Simulation summary

DFT (r2SCAN) run on yttrium germanide Y2Ge in P-3m1 finished: net magnetization = 0.00 μB/atom
r2SCAN+U run on Cu3GaF8 in P21 finished: net magnetization = 0.17 μB/atom
DFT (r2SCAN) run on K3AmP2O8 in P21/m finished: net magnetization = 0.43 μB/atom
DFT (r2SCAN) run on TiZrCa2Si2O10 in P-1 finished: net magnetization = 0.00 μB/atom